r²SCAN+rVV10 run on La2FeCo (space group R3m, #160) finished: permittivity at 633 nm (ε1) = 1.3, permittivity at 633 nm (ε2) = 25
HSE06 run on C11b Cr2Al (space group I4/mmm, #139), Y_Cr, 1-in-18 replacement finished: density of states within about 0.4 eV of the Fermi level = 0.458 states/eV per atom
r²SCAN shifted to the HSE06 gap run on CeMg2TiN4 (space group Pmn21) finished: refractive index at 589 nm (along a) = 2.81, refractive index at 589 nm (along b) = 2.60, refractive index at 589 nm (along c) = 2.81
r2SCAN run on Ca2Ag3Ga4Sn (space group P-4m2, #115) finished: unscreened plasma energy of free electrons = 5.25 eV, least unscreened plasma energy over polarisations = 4.38 eV, lowest plasmon = 12.24 eV, plasmonic quality −ε1/ε2 at 633 nm = 0.11, sunlight absorbed by an opaque piece = 36 %, daylight through a 10 nm film = 25 %